Calculated properties

HSE12s predicts that the (11-20) LuTlPo2 surface (R-3m) (8.8 Å thick layer) (remark: doubtful: it includes the strain energy of another functional's geometry) has a surface energy of 0.4 J/m².